formula  space group  functional  remark  ΔH_f [eV atom⁻¹]  measured
Al2S4Sn  C2/c, no. 15  HSE06  -  -1.0  -
AlCuTe4Zn2  I-4, no. 82  r2SCAN  -  -0.5  -
Zr5AgHg2  P42/mcm  PBEsol  -  -0.2  -
Lu2PbS4  Fd-3m, no. 227  r2SCAN  -  -1.8  -
SnS (tin monosulfide)  Cmcm, no. 63  r2SCAN+rVV10  -  -0.3  SnS (Pnma): formation enthalpy = -24 kcal/mol (298 K)
Al8Hf3Y  R3m, no. 160  r2SCAN  -  -0.5  -
BeK2Te2  Ibam, no. 72  r2SCAN+rVV10  -  -1.0  -
Mn2S4Ti  C2/m, no. 12  optB86b-vdW  doubtful: it includes the strain energy of another functional's geometry  -1.0  -
Al2O11Sn4  P-1, no. 2  r2SCAN+D3(BJ)  -  -2.2  -
CrPd6W  Pmm2, no. 25  r2SCAN  -  -0.1  -
C5H5BClNO2  P21/c  r2SCAN+rVV10  -  -0.5  -
Ga2STe2  Imm2, no. 44  r2SCAN  -  -0.5  -
CNbTi2  C2/m, no. 12  r2SCAN  -  -0.5  -
BaCuSF (barium copper sulfur fluoride)  P4/nmm, no. 129  LAK  -  -2.3  -
AlFe2Ir4Zn  P4/mmm, no. 123  r2SCAN  -  -0.5  -
MoNb2Se6  C2/m, no. 12  r2SCAN+rVV10  -  -0.8  -
InB3P2As2  Amm2  PBEsol  -  0.2  -
PbPd7  I4/mmm, no. 139  AM05  -  -0.1  -
Zr6Pt7Al16  Fm-3m  r2SCAN  -  -1.0  -
GeLa2Ni2P  P-6m2, no. 187  r2SCAN  -  -1.0  -
Mo2Te6W  P-6m2, no. 187  r2SCAN+rVV10  -  -0.2  -
F6HgMo  R-3m, no. 166  rev-vdW-DF2  -  -2.2  -
Mo2SSe3  P-1, no. 2  PET-OMat-S (machine-learned potential)  doubtful: it includes the strain energy of another functional's geometry  -0.6  -
CuP2Sn  I-42d, no. 122  PBEsol  -  0.0  -
As3Ga4P  P-4m2, no. 115  r2SCAN+D4  doubtful: it includes the strain energy of another functional's geometry  -0.5  -
AcCs2LaS3Te  Pm, no. 6  r2SCAN  -  -2.1  -
BaGa2O4 (barium gallate)  P6_322, no. 182  LAK  doubtful: it includes the strain energy of another functional's geometry  -2.5  -
Cd3MgSSe3  P3m1, no. 156  PET-MAD-S 1.6 (machine-learned potential)  -  -1.0  -
Ca6Al3Si8N18  P1  r2SCAN  -  -1.4  -
N8Sm3Tb5  R-3m, no. 166  r2SCAN  -  -1.9  -
CuF6K2Zn  P4/mmm, no. 123  r2SCAN  -  -2.6  -
InKO2  P6_3/mmc, no. 194  WC  -  -1.7  -